Simulation summary

DFT (r2SCAN) run on InP finished: orientationally averaged static dielectric constant ε(0) = 12.5, mean polar optical phonon energy = 42 meV, average phonon energy = 26 meV [experiment: static permittivity = 12.1 (298 K, at 1 MHz)]